DFT results

Q: What does r2SCAN give for the hafnium zirconium nitride HfZr₂N (#36)?
A: The energy above the ground-state hull is 16 meV/atom, the atomisation energy per atom is 6.66 eV atom⁻¹, the N(EF) is 0.61 per eV per atom, the γ_band is 5.72 mJ/(mol K²), the calculated density is 8.69 g/cm³ and the DFT+SOC formation energy is -1.030 eV atom⁻¹.

Q: What does r2SCAN give for 6H-CaAlSi (P63/mmc)?
A: The molar heat capacity at constant volume at 50 K is 15.6 J/(mol K), the molar heat capacity at constant volume at 100 K is 38.7 J/(mol K), the molar heat capacity at constant volume at 200 K is 59.7 J/(mol K), the molar heat capacity at constant volume at 298 K is 66.9 J/(mol K), the molar heat capacity at constant volume at 600 K is 72.6 J/(mol K) and the molar heat capacity at constant volume at 1000 K is 74.1 J/(mol K).

Q: What does r²SCAN+DMFT at 600 K with a fixed double counting give for V8MoCr2 (C2/m) (double counting: fixed, bands: r2scan, kelvin: 600)?
A: The magnetic-ion contribution to the states at the poorer edge of the DMFT gap (0 if there is no gap or a wide band sets it) is 0.00 % and the electronic heat capacity coefficient by DMFT is 33.7 mJ/(mol K²).

Task: estimate the r2SCAN result for MgRh6Ge3P (P-6m2).
Answer: energy above the ground-state hull 26 meV/atom, atomisation energy per atom 5.13 eV atom⁻¹, N(EF) 0.38 per eV per atom, γ_band 9.8 mJ/(mol K²) and calculated density 9.15 g/cm³

Task: estimate the r2SCAN result for CaZnAsF (P4/nmm).
Answer: molar heat capacity at constant volume at 50 K 24.4 J/(mol K), molar heat capacity at constant volume at 100 K 58.8 J/(mol K), molar heat capacity at constant volume at 200 K 85.6 J/(mol K), molar heat capacity at constant volume at 298 K 92.8 J/(mol K), molar heat capacity at constant volume at 600 K 98.0 J/(mol K) and molar heat capacity at constant volume at 1000 K 99.2 J/(mol K)

Q: What does PBEsol+DMFT give for the ruthenium nickel platinum phosphide Ru₄NiPt₃P₄ (#215)?
A: The electronic specific heat coefficient is 11.63 mJ/(mol K²).

Q: What does r2SCAN give for the Sr-Mg-Zn-Sn compound SrMg₂Zn₂Sn₂ (#166)?
A: The energy above the ground-state hull is 82 meV/atom, the atomisation energy per atom is 2.41 eV atom⁻¹, the N(EF) is 0.18 per eV per atom, the γ_band is 3.01 mJ/(mol K²), the calculated density is 5.05 g/cm³ and the DFT+SOC formation energy is -0.315 eV atom⁻¹.

Q: What does r²SCAN+rVV10 give for glassy germanium-selenium-sulfur (31 at.% Ge, 57 at.% Se and 12 at.% S) (remark: a learned potential made the glass)?
A: The vibrational entropy at 300 K is 4.57 k_B per atom and the ZPE is 31.3 meV/atom.

Task: estimate the PBEsol+DMFT result for the Sr-Ni-Zn-Al compound SrNiZnAl₂ (#107).
Answer: electronic specific heat coefficient 7.735 mJ/(mol K²)

Task: estimate the r2SCAN result for the Sc-In compound Sc₅In (#8).
Answer: energy above the ground-state hull 74 meV/atom, atomisation energy per atom 3.94 eV atom⁻¹, N(EF) 0.74 per eV per atom, γ_band 10.50 mJ/(mol K²) and calculated density 3.91 g/cm³

Q: What does PBEsol+DMFT give for NiCo₂GeSi₂ (#99) (with the lattice vectors of RuCo₂GeSi₂)?
A: The electronic specific heat coefficient is 13.206 mJ/(mol K²).

Q: What does r2SCAN give for the barium lanthanum nickel germanide BaLaNi₂Ge₄ (#38)?
A: The energy above the ground-state hull is 55 meV/atom, the atomisation energy per atom is 4.48 eV atom⁻¹, the N(EF) is 0.47 per eV per atom, the γ_band is 8.88 mJ/(mol K²) and the calculated density is 6.94 g/cm³.

Q: What does r2SCAN give for MgNi2Pd8 (P-1)?
A: The energy above the ground-state hull is 39 meV/atom, the atomisation energy per atom is 4.14 eV atom⁻¹, the N(EF) is 0.70 per eV per atom, the γ_band is 18.1 mJ/(mol K²) and the calculated density is 10.39 g/cm³.

Q: What does r2SCAN give for Hf6PtTe2 (P-62m)?
A: The energy above the ground-state hull is 45 meV/atom, the atomisation energy per atom is 6.00 eV atom⁻¹, the N(EF) is 0.45 per eV per atom, the γ_band is 9.45 mJ/(mol K²), the calculated density is 13.3 g/cm³ and the DFT+SOC formation energy is -0.625 eV atom⁻¹.

Task: estimate the r²SCAN, quasi-harmonic to first order, at constant pressure, with the electrons' part, if any result for the Gd-Ni-In compound GdNiIn₅ (#123).
Answer: CP (r²SCAN, T = 300 K) 177.1 J/(mol K)

Task: estimate the PBEsol+DMFT result for the copper aluminum nickel oxide Cu₃Al₂NiO₆ (#12).
Answer: electronic specific heat coefficient 7.73 mJ/(mol K²)

Q: What does r2SCAN give for Ru4RhPt4 (I4/mmm)?
A: The energy above the ground-state hull is 11 meV/atom, the atomisation energy per atom is 5.95 eV atom⁻¹, the N(EF) is 0.92 per eV per atom, the γ_band is 19.44 mJ/(mol K²), the calculated density is 16.61 g/cm³ and the DFT+SOC formation energy is -0.026 eV atom⁻¹.

Task: estimate the r²SCAN+rVV10 result for the tantalum molybdenum selenide Ta₄MoSe₁₀ (#160).
Answer: energy above the ground-state hull 11 meV/atom, atomisation energy per atom 5.32 eV atom⁻¹, N(EF) 0.39 per eV per atom, γ_band 13.8 mJ/(mol K²), calculated density 8.12 g/cm³ and DFT+SOC formation energy -0.892 eV atom⁻¹

Task: estimate the r²SCAN+DMFT at 600 K with a fixed double counting result for VTe2 (C2/m) (double counting: fixed, bands: r2scan, kelvin: 600).
Answer: magnetic-ion contribution to the states at the poorer edge of the DMFT gap (0 if there is no gap or a wide band sets it) 0.00 % and electronic heat capacity coefficient by DMFT 19.8 mJ/(mol K²)

Task: estimate the r²SCAN+U result for Fe2TiO5 (Cmcm).
Answer: vibrational entropy S_vib at T = 50 K 4.8 J/(mol K), vibrational entropy S_vib at T = 100 K 27.2 J/(mol K), vibrational entropy S_vib at T = 200 K 85.6 J/(mol K), vibrational entropy S_vib at T = 298 K 140.0 J/(mol K), vibrational entropy S_vib at T = 600 K 259.2 J/(mol K) and vibrational entropy S_vib at T = 1000 K 356.0 J/(mol K)
Experiment gives it a standard entropy of 156.48 J/(mol K) (pseudobrookite, 298 K).

Q: What does r2SCAN give for the Sr-Ca-Pt compound SrCa₂Pt₂ (#127)?
A: The energy above the ground-state hull is 74 meV/atom, the atomisation energy per atom is 4.27 eV atom⁻¹, the N(EF) is 0.18 per eV per atom, the γ_band is 2.15 mJ/(mol K²), the calculated density is 7.18 g/cm³ and the DFT+SOC formation energy is -0.755 eV atom⁻¹.

Q: What does r²SCAN+rVV10 give for K4(CO3)2·3H2O (C2/c)?
A: The vibrational entropy S_vib at T = 50 K is 40 J/(mol K), the vibrational entropy S_vib at T = 100 K is 132 J/(mol K), the vibrational entropy S_vib at T = 200 K is 286 J/(mol K), the vibrational entropy S_vib at T = 298 K is 397 J/(mol K), the vibrational entropy S_vib at T = 600 K is 643 J/(mol K) and the vibrational entropy S_vib at T = 1000 K is 859 J/(mol K).

Task: estimate the r2SCAN result for TlCr3S5 (C2/m).
Answer: molar heat capacity at constant volume at 50 K 44.1 J/(mol K), molar heat capacity at constant volume at 100 K 105.3 J/(mol K), molar heat capacity at constant volume at 200 K 176.4 J/(mol K), molar heat capacity at constant volume at 298 K 200.7 J/(mol K), molar heat capacity at constant volume at 600 K 217.8 J/(mol K) and molar heat capacity at constant volume at 1000 K 222.3 J/(mol K)

Q: What does r2SCAN give for Ba2Ta15O32 (R-3)?
A: The vibrational entropy S_vib at T = 50 K is 83 J/(mol K), the vibrational entropy S_vib at T = 100 K is 274 J/(mol K), the vibrational entropy S_vib at T = 200 K is 671 J/(mol K), the vibrational entropy S_vib at T = 298 K is 1014 J/(mol K), the vibrational entropy S_vib at T = 600 K is 1749 J/(mol K) and the vibrational entropy S_vib at T = 1000 K is 2347 J/(mol K).

Task: estimate the a learned potential, harmonic, at constant volume, without any electrons' part, on a structure that the potential relaxed and DFT didn't result for the silver manganese gallium oxide Ag₈MnGa₇O₁₆ (#12).
Answer: constant-volume heat capacity CV at 298 K (MLIP, harmonic approximation) 624 J/(mol K)

Q: What does PBEsol+DMFT at 600 K with a fixed double counting give for the niobium iron phosphide Nb₄FeP (#97) (double counting: fixed, bands: pbesol, kelvin: 600)?
A: The magnetic-ion contribution to the states at the poorer edge of the DMFT gap (0 if there is no gap or a wide band sets it) is 0.00 % and the electronic heat capacity coefficient by DMFT is 18.48 mJ/(mol K²).

Task: estimate the PBEsol+DMFT result for CoInGe (P4/nmm).
Answer: electronic specific heat coefficient 10.371 mJ/(mol K²)

Q: What does r2SCAN give for the Sc-Ag-Zn-Ga compound Sc₄AgZnGa₂ (#166)?
A: The energy above the ground-state hull is 13 meV/atom, the atomisation energy per atom is 3.79 eV atom⁻¹, the N(EF) is 0.68 per eV per atom, the γ_band is 12.88 mJ/(mol K²) and the calculated density is 5.39 g/cm³.

Task: estimate the r2SCAN result for the Lu-Tl compound Lu₃Tl₅ (#63).
Answer: energy above the ground-state hull 13 meV/atom, atomisation energy per atom 3.17 eV atom⁻¹, N(EF) 0.47 per eV per atom, γ_band 8.88 mJ/(mol K²), calculated density 12.58 g/cm³ and DFT+SOC formation energy -0.301 eV atom⁻¹

Task: estimate the r2SCAN result for amorphous Cu72Nb28 (remark: a learned potential made the glass; the alloy has partly unmixed).
Answer: vibrational entropy at 300 K 4.15 k_B per atom and ZPE 30.2 meV/atom

Task: estimate the PBEsol+DMFT result for the W-Ni compound WNi₃ (#223).
Answer: electronic specific heat coefficient 1.632 mJ/(mol K²)

Q: What does r2SCAN give for the Ca-Ni-Ir-Sn compound Ca₂Ni₃IrSn₄ (#115)?
A: The energy above the ground-state hull is 47 meV/atom, the atomisation energy per atom is 4.25 eV atom⁻¹, the N(EF) is 0.45 per eV per atom, the γ_band is 10.5 mJ/(mol K²), the calculated density is 7.66 g/cm³ and the DFT+SOC formation energy is -0.415 eV atom⁻¹.